zinc-blende gallium arsenide (space group #216) / r2SCAN+rVV10 / mass per unit volume: 5.34 g/cm³ / energy above the convex hull of competing phases: -441 meV atom⁻¹ / energy of cohesion: 3.49 eV per atom; vs measured: density 5.32 g/cm³ (zincblende, 300 K), cohesive energy 146 kcal/mol, or 3.17 eV per atom (ZnS type, atomization enthalpy at 298 K, thermochemical cycle)
silver phosphate (Ag3PO4) (space group #161) / r2SCAN meta-GGA / mass per unit volume: 6.35 g/cm³ / energy of cohesion: 4.14 eV per atom; vs measured: Ag3PO4 (P-43n): density 6.37 g/cm³